Computed values

| compound | symmetry | functional | result |
|---|---|---|---|
| monosilane (SiH4) | I-43m | r²SCAN+D3 | volume of the conventional unit cell (10 atoms) 132.4 Å³; volume per atom 13.24 Å³ |
| Be2Zn3Se5 | R3m | MACE-MPA-0 (machine-learned potential) | volume of the unit cell (hexagonal axes, 30 atoms) 637.1 Å³; volume per atom 21.24 Å³ |
| Mn4VO5 | P21/m | r²SCAN+U | cell volume 215.4 Å³; number of formula units Z 2; volume per atom 10.77 Å³ |
| Ba3Zn5 | C2/m | r2SCAN | unit cell volume 911.4 Å³; number of atoms in the cell 32; volume per atom 28.48 Å³ |
| Heusler AlPt2Sc | - | r2SCAN | volume of the unit cell 256.2 Å³; number of atoms in the cell 16 |
| wurtzite cadmium sulphide | - | MACE-MPA-0 (machine-learned potential) | unit cell volume 105.3 Å³; number of atoms in the cell 4 |
| Al4RuCo5WTi | Pmmm | MACE-MPA-0 (machine-learned potential) | unit cell volume 151.1 Å³; number of formula units Z 1; volume per atom 12.59 Å³ |
| AlAu4Ti3 | I4/mmm | r2SCAN | volume of the conventional unit cell 269.1 Å³; number of atoms in the cell 16; volume per atom 16.82 Å³ |
| Ga2Mn6C | P4/mmm | r2SCAN | unit cell volume (Z = 1) 119.4 Å³ |
| GaCo4Fe7 | P-1 | r2SCAN | cell volume 139.8 Å³; number of formula units Z 1 |
| SnLa | Cmcm | r2SCAN | unit cell volume (8 atoms) 258.3 Å³; volume per atom 32.28 Å³ |
| ZnIr5W4 | P4/mmm | r2SCAN | unit cell volume (10 atoms) 146.5 Å³ |
| Bi2Pt2ScY | P-4m2 | LDA | unit cell volume 137.7 Å³; number of formula units Z 1 |
| PtAs | P-3m1 | rMS-RPBEl | unit cell volume (Z = 2) 77.19 Å³ |
| MgGeZn2O4 | Pmm2 | LDA | unit cell volume 103.2 Å³; number of formula units Z 1 |
| Cs2RhF5 | P4/mmm | SevenNet-0 (machine-learned potential) | unit cell volume 181.3 Å³; number of atoms in the cell 8; volume per atom 22.67 Å³ |
| GaInN2 | P3m1 | PBEsol | volume of the conventional unit cell 53.41 Å³; number of formula units Z 1 |
| AgBiSCl2 | Cmcm | rev-vdW-DF2 | conventional cell volume (20 atoms) 478.6 Å³ |
| Na3ReO4(O2) | I4/mcm | r2SCAN | cell volume V (Z = 4) 572.4 Å³ |
| InZnCsAs2 | P42/mmc | HSE06+D3 | unit cell volume 266.0 Å³; number of atoms in the cell 10 |
| MoCa3N3 | P63/m | r2SCAN | unit cell volume (Z = 2) 246.4 Å³ |
| Ti2S | P63/mmc | HSE06 | unit cell volume (6 atoms) 94.25 Å³ |
| HfLa2BaO6 | R3 | OFR2 | volume of the unit cell (hexagonal axes) 493.6 Å³; number of formula units Z 3 |
| BiCuLi2S4 | I-42m | r²SCAN+SOC | unit cell volume 343.0 Å³; number of atoms in the cell 16 |